Simulation summary

1. CaLa$_{7}$Sc$_{8}$O$_{24}$ (space group Pm, no. 6): r²SCAN magnetic moment per formula unit 0.79 μB
2. Fe2VS4 (space group P-1): r²SCAN magnetic moment per formula unit 0.00 μB
3. FeCo$_{5}$Ni$_{2}$ (space group I4/mmm, no. 139): WC magnetic moment per formula unit 12.18 μB
4. AgBi$_{2}$S$_{3}$Cl (space group P2$_{1}$/m, no. 11): r2SCAN+rVV10 magnetic moment per formula unit 0.00 μB
5. Zr3Ni (space group Cmcm): r²SCAN magnetic moment per formula unit 0.00 μB
6. Ce4O4S3 (space group Pbam): r²SCAN magnetic moment per formula unit 0.46 μB
7. CaVHO$_{2}$ (space group I4/mcm, no. 140): r²SCAN magnetic moment per formula unit 0.00 μB
8. Ti2NbC2 (space group C2/m): r²SCAN magnetic moment per formula unit 0.00 μB
9. MgGa$_{2}$SiN$_{4}$ (space group Pmn2$_{1}$, no. 31): r²SCAN magnetic moment per formula unit 0.00 μB
10. BaSrAs2 (space group P63/mmc): r2SCAN+rVV10 magnetic moment per formula unit 0.00 μB
11. NbCoP$_{2}$ (space group P$\bar{3}$m1, no. 164): r2SCAN+rVV10 magnetic moment per formula unit 0.00 μB
12. B19 TiAu (space group Pmma): PBEsol+SOC (remark: doubtful: the result may owe much to the strain of another method's geometry; other calculations of this phase find no net moment) magnetic moment per formula unit 0.84 μB